DFT results

Y2ScInO in P4/mmm by MACE-MPA-0 (machine-learned potential) -> heat of formation -1.50 eV/atom
tetragonal NaZnVO₄ in I4̄, tetragonal by r2SCAN -> energy above the convex hull 20 meV atom⁻¹, E_coh per atom 4.89 eV/atom, density ρ 3.17 g/cm^3
tetragonal LaAgMgAl₄ in P4/mmm, tetragonal, in the LaAgMgIn₄ lattice by r2SCAN -> lowest zone-centre optic mode frequency (negative when imaginary) 56.22 cm^-1
Zr6N in P-31m by r2SCAN -> plasma frequency 2.5 eV, rms Fermi velocity 0.24 ×10⁶ m/s, N_↑(E_F) + N_↓(E_F) 0.87 per eV per atom, electron–phonon coupling constant λ 0.59, transport electron-phonon coupling constant 0.52, phonon energy at which the cumulative transport electron-phonon coupling reaches half its total 17 meV
orthorhombic ScNi₆Cu₆ in Immm, orthorhombic by r2SCAN -> interband part of Im ε(ω) at a photon energy of 0.5 eV 92, interband part of Im ε(ω) at a photon energy of 0.75 eV 59, interband part of Im ε(ω) at a photon energy of 1 eV 40, interband part of Im ε(ω) at a photon energy of 1.25 eV 31, interband part of Im ε(ω) at a photon energy of 1.5 eV 28, interband part of Im ε(ω) at a photon energy of 2 eV 19
hexagonal CaAgBi in P6₃mc, hexagonal by GW (G₀W₀@HSE06) -> QP renormalization factor Z_VBM 0.73, quasi-particle pole strength at the conduction band bottom 0.72
tetragonal BaMoO₃ in P4/mmm, tetragonal by r2SCAN -> T_N 566 K, magnetic transition temperature (MFA) 743 K, Curie–Weiss temperature -375 K, total magnon bandwidth W_mag 292 meV, maximum magnon velocity v_max 99 km/s, minimum spin-wave velocity 55 km/s
aluminium nitride, N vacancy diffusion, wurtzite, q = +3 by r2SCAN (remark: not checked against measurements) -> E_mig for a single NN jump of 3.07 Å 3.07 eV
orthorhombic Ba₈Sb₃As in Amm2, orthorhombic by r2SCAN -> mean atomic volume 42.4 Å³ per atom
Ga5AlSb6 in Pmm2, neutral O interstitial, 24-atom cell, from the pure elements by MACE-MPA-0 (machine-learned potential) -> defect formation enthalpy ΔH_f -2.06 eV
Fe2O(BO3) in Pmc21 by r2SCAN+U -> theoretical E_g (direct) 0.30 eV
tetragonal Nb₄N₅ in I4/m, tetragonal, uniaxially strained by +1.5% along [100] by MACE-MPA-0 (machine-learned potential) (remark: without LO-TO splitting) -> ω_max(Γ) 509 cm^-1
monoclinic TaVO₅ in P2₁/c, monoclinic, Hᵢ defect by r2SCAN with HSE06 band edges (remark: further charges may be stable) -> no. of unpaired electrons for defect charge +1 0.00, no. of unpaired electrons for defect charge 0 1
tetragonal americium(III) arsenate in I4₁/a, tetragonal by r2SCAN -> maximum spin moment within an atomic sphere 5.53 Bohr magnetons
orthorhombic Ta₂VN₃ in Ima2, orthorhombic by PET-OMat-S (machine-learned potential) -> lowest zone-centre optic mode frequency (negative when imaginary) 137.2 cm^-1
cubic MgPdAs in F4̄3m, cubic by r2SCAN -> small-sphere absorption in water over the 400–700 nm range 28 μm²/μm³, small-sphere absorption in water over the 700–1350 nm range 7.7 μm²/μm³
tetragonal Sc₂MgRu in P4/mmm, tetragonal by r2SCAN -> interband part of Im ε(ω) at a photon energy of 0.5 eV 73, interband part of Im ε(ω) at a photon energy of 0.75 eV 46, interband part of Im ε(ω) at a photon energy of 1 eV 23, interband part of Im ε(ω) at a photon energy of 1.25 eV 25, interband part of Im ε(ω) at a photon energy of 1.5 eV 22, interband part of Im ε(ω) at a photon energy of 2 eV 18
orthorhombic Zr₅Fe₆Al in Immm, orthorhombic by r2SCAN -> net magnetic moment μ 0.64 μB per atom
monoclinic LiSnBr₃ in P2₁/m, monoclinic, +1.12% [100]/[010] shear strain by r2SCAN -> lowest zone-centre optic mode frequency (negative when imaginary) 26.22 cm^-1, average electronic part of the relative permittivity 3.854, n_avg (long-wavelength limit, mean over directions) 1.963
rhombohedral Rb₂ZrTe₃O₁₂ in R3̄m, rhombohedral by r2SCAN -> energy above the convex hull 0.0 meV atom⁻¹, E_coh per atom 4.44 eV/atom, density ρ 5.07 g/cm^3, ΔH_f (incl. SOC) -1.752 eV/atom
hexagonal BaNiCuSi in P6̄m2, hexagonal by r2SCAN -> plasma frequency ω_p 4.63 eV, root mean square (RMS) electron velocity on the Fermi surface 5.53 ×10⁵ m/s, ρ_0λ product 14.6 ×10⁻¹⁶ Ω m², minimum unscreened plasma frequency 1.68 eV, maximum plasma frequency 5.54 eV, resistivity scaling figure of merit ρλ for the best axis 10.4 ×10⁻¹⁶ Ω m²
orthorhombic lanthanum monogermanide in Cmcm, orthorhombic, (021)-oriented surface, La-terminated, with Ge beneath by r2SCAN -> La surface-atom displacement along the outward normal, referenced to the slab center -0.02 angstrom
monoclinic CdRuCl₆ in C2/m, monoclinic by r2SCAN+rVV10 -> number of electrons in occupied 4d states per Cd atom 10, centre of gravity of the occupied Cd 4d states with respect to the top of the valence band -7.49 eV, number of electrons in occupied 4d states per Ru atom 6.3, centre of gravity of the occupied Ru 4d states with respect to the top of the valence band -3.20 eV, number of electrons in occupied 3p states per Cl atom 5.4, centre of gravity of the occupied Cl 3p states with respect to the top of the valence band -2.52 eV
trigonal TlYGeBr₆ in P312, trigonal by HSE06 -> theoretical band gap 3.91 eV